Simulation summary

PET-OMAD-S (machine-learned potential) run on MgCd5Se4Te2 [P3m1, trigonal], +0.8% strain applied along the [11-20] axis finished: volume = 30 Å³/atom
LDA (VWN) run on SmSI [R-3m, rhombohedral] finished: largest spin moment on one atom = 5.337 μB
r²SCAN run on Y12Fe6Sn [Im-3] (remark: metallic, and in good metals electrons carry most of the heat) finished: bulk over shear modulus = 2.07, longitudinal sound speed = 4.13 km/s, transverse sound speed = 2.24 km/s, mean sound speed = 2.50 km/s, Debye temperature = 254 K, minimum lattice thermal conductivity = 0.56 W/(m K)
LDA run on YSi3 [I4/mmm], Sn substituting for Si (site 2 of 2), 1 in 24 (remark: doubtful: it includes the strain energy of another functional's geometry) finished: substitution energy = 0.6 eV
r²SCAN run on Y3Ni2Al6 [Im-3m] finished: formation energy = -0.6 eV/atom
r²SCAN run on Bi2Pd3Sr [C2/m, monoclinic] finished: electrons per atom (filled shells, Pd 4d) = 9.5, band centre from the Fermi level (filled shells, Pd 4d) = -2.80 eV, electrons per atom (filled shells, Bi 6s) = 1.8, band centre from the Fermi level (filled shells, Bi 6s) = -11.27 eV, electrons per atom (filled shells, Bi 6p) = 3.5, band centre from the Fermi level (filled shells, Bi 6p) = -3.18 eV
r²SCAN run on Ti4GaSi7 [I-4m2] finished: mean interband ε2 from 800 to 2500 nm = 32
HSE06 run on GaMn2O4 [P4_122, tetragonal] finished: sizes of the largest moments within atomic spheres (Mn) = 4.04 μB